| Crystal | Symmetry | Theory | Result |
|---|---|---|---|
| Na2TiBr6 | R3, No. 146 | r2SCAN+rVV10 | unit cell volume (hexagonal axes) 776.5 Å³; number of formula units Z 3; volume per atom 28.76 Å³ |
| CoPdNi2 | R3m, No. 160 | PET-OMat-S (machine-learned potential) | unit cell volume (hexagonal axes, 12 atoms) 145.2 Å³ |